First-principles data

compound, space group, system, method, remark, result
Cr1 Ga1 Se8 V3, R3m, -, r²SCAN, -, V 3d-band center vs. VBM (occupied states) -1.91 eV; electron occupation of the 4p subshell per selenium atom 4.5; Se 4p-band center vs. VBM (occupied states) -3.02 eV
YAu, Cmcm, -, r²SCAN, -, calculated energy gap including spin-orbit interaction 0.00 eV
Bi1 Hf1 Sc1, I4/mmm, -, r²SCAN, -, λ at the reflectance dip 530 nm; reflectance at the local minimum of the reflection spectrum 35 %
Y3RuIr2In2Sn, Amm2, -, r²SCAN, -, width of the hyperbolic region 0.00 eV; mean interband ε″ (800–2500 nm) 42
Bi2 Se4 Sr1, R-3m, -, r²SCAN+rVV10, -, bulk elastic modulus 36 GPa
MgScIr4Ga2, P4/mmm, -, GGA-PBEsol, -, single-crystal elastic constant C33 319.3 GPa; single-crystal elastic constant C44 114.7 GPa; VRH Poisson's ratio 0.293
O9 Pb3 Ti1 Zr2, Cm, -, r²SCAN, -, pressure coefficient of the band gap dE_g/dP 5.4 meV/GPa; calculated volume deformation potential of the band gap aV -0.64 eV; calculated V(∂Eg^dir/∂V) 1.87 eV; bulk modulus B 119 GPa
Au1 Pd3, I4/mmm, "neutral Au antisite on the Pd site (site 2 of 2), 32 atoms per supercell", HSE, -, density of states within about 0.4 eV of the Fermi energy 0.973 states/eV per atom
wurtzite AlN, P6_3mc, N interstitial paired with a N interstitial, HSE, the host may rearrange around N_i–N_i(-4); N_i–N_i(-4) may not be converged; N_i–N_i(-6) is lower with its parts further apart; the host may rearrange around N_i–N_i(-6); N_i–N_i(-6) may not be converged; at or just beyond a band edge in HSE06, charge-state transition level (6-/4-) referenced to the VBM 5.92 eV; charge-state transition level (6-/4-) under the CBM -0.32 eV
ordered MgSe0.8S0.2, Immm, -, r²SCAN shifted to the HSE06 gap, -, calculated offset of the absorption onset above the band gap 1.13 eV; lowest photon energy with direct absorption coefficient α_dir ≥ 10 μm⁻¹ 4.66 eV; α_dir(589 nm) 0.00 per μm; η_max of an ideal 0.5 μm thick solar cell (direct transitions only) 0.3 %
Bi1 P1 Sr2 Zn1, P2_1/m, "(100) facet, P termination above Sr, from the bulk band edges", HSE, -, surface IP 3.4 eV
Ca2CoO3, Immm, -, BEEF-vdW, -, net spin moment 0.2 μ_B/atom
MgRhSi2, P21/m, -, vdW-DF-cx, doubtful: it includes the strain energy of another functional's geometry, ΔEf -0.5 eV per atom
O1 Te1 Th1, P4/nmm, -, r²SCAN+rVV10, -, ΔEf -2.9 eV per atom
Bi1 In2 La1 O6, Pmn2_1, -, revTPSS, doubtful: it includes the strain energy of another functional's geometry, mixing energy relative to LaInO3 and BiInO3 in the Pnma structure 2.948 meV atom⁻¹
Hf2OS, P63/mmc, -, DFT-LDA, -, calculated band-gap energy 0.0 eV